Simulation summary

According to LAK, α-tungstic oxide [P4/nmm, no. 129] has a cell volume (8 atoms) of 113.9 Å³.
According to HSE, ZrRh2Cu [P4/mmm] has a cell volume (4 atoms) of 58.76 Å³.
According to r²SCAN, Mo2FeB2 [P4/mbm] has a cell volume of 105.2 Å³, a number of formula units Z of 2 and a volume per atom of 10.52 Å³.
At the r²SCAN level, RbTlCuAuI4 [C2] shows a cell volume (Z = 2) of 638.3 Å³.
At the GGA-PBEsol level, monoclinic Cr<sub>3</sub>N<sub>5</sub>TaV [Cm, no. 8] shows a cell volume of 171.5 Å³, a number of formula units Z of 2 and a volume per atom of 8.577 Å³.
According to GGA-PBE, monoclinic Bi<sub>2</sub>Ni<sub>3</sub>Se<sub>2</sub> [C2/m, no. 12] has a cell volume of 556.9 Å³, a number of atoms in the cell of 28 and a volume per atom of 19.89 Å³.
At the DFT-LDA level, trigonal InN<sub>2</sub>Sc [P3m1, no. 156] shows a cell volume of 58.04 Å³ and a number of formula units Z of 1.
At the HSE level, triclinic Cl<sub>5</sub>Hg<sub>7</sub>InS<sub>6</sub> [P-1, no. 2] shows a cell volume (Z = 2) of 1043 Å³ and a volume per atom of 27.44 Å³.
According to SevenNet-0 (machine-learned potential), triclinic As<sub>2</sub>BaO<sub>8</sub>Pb<sub>2</sub> [P1, no. 1] has a cell volume of 212.1 Å³ and a number of atoms in the cell of 13.
At the GAM level, hexagonal Ba<sub>3</sub>Ga<sub>4</sub>Si<sub>4</sub>Sr [P-6m2, no. 187] shows a cell volume of 324.4 Å³ and a number of formula units Z of 1.
At the r²SCAN level, tetragonal Bi<sub>2</sub>UY [P4/mmm, no. 123] shows a cell volume of 132.1 Å³ and a number of formula units Z of 1.
At the MS1 level, cubic Mg<sub>2</sub>NSc<sub>6</sub> [Fm-3m, no. 225] shows a cell volume (36 atoms) of 773.1 Å³.
At the r²SCAN+rVV10 level, trigonal AgClITl [P3m1, no. 156] shows a cell volume of 137.2 Å³ and a number of formula units Z of 1.
At the B3LYP level, CdI2-type tin(IV) selenide (remark: it relaxed far from the starting structure) shows a cell volume (3 atoms) of 143.6 Å³ and a volume per atom of 47.88 Å³.
According to r²SCAN+rVV10, cubic AlCo<sub>2</sub>Mo [Fm-3m, no. 225] (remark: doubtful) has a cell volume of 199.9 Å³ and a number of atoms in the cell of 16.
At the r²SCAN level, triclinic Mg<sub>4</sub>SSe<sub>4</sub>Zn [P1, no. 1] shows a cell volume (10 atoms) of 247.2 Å³ and a volume per atom of 24.72 Å³.
At the r²SCAN level, CsBaHfTaO6 [Cmcm] shows a cell volume (Z = 4) of 623.6 Å³ and a volume per atom of 15.59 Å³.
At the PET-OMat-S+D3(BJ) (machine-learned potential) level, rhombohedral Sb<sub>2</sub>Se<sub>2</sub>Te [R3m, no. 160] shows a cell volume (hexagonal axes) of 421.7 Å³ and a number of atoms in the cell of 15.
According to r²SCAN+rVV10, monoclinic Br<sub>6</sub>Cd<sub>2</sub>Pb [C2/m, no. 12] has a cell volume (Z = 2) of 558.9 Å³ and a volume per atom of 31.05 Å³.
According to MACE-MPA-0 (machine-learned potential), rock-salt HfB [Fm-3m] has a cell volume (8 atoms) of 114.6 Å³.
According to GGA-PBEsol, orthorhombic Hg<sub>2</sub>SeTe [Pmc2<sub>1</sub>, no. 26] has a cell volume of 254.1 Å³ and a number of formula units Z of 2.
According to r²SCAN, zinc-blende ZnSe [F-43m, no. 216] has a cell volume of 182.0 Å³ and a number of formula units Z of 4.
At the GGA-PBEsol level, orthorhombic HfO<sub>6</sub>Si<sub>2</sub> [C222, no. 21] shows a cell volume (Z = 2) of 306.2 Å³.
At the r²SCAN level, NiSi2P3 [Imm2] shows a cell volume (Z = 2) of 205.0 Å³.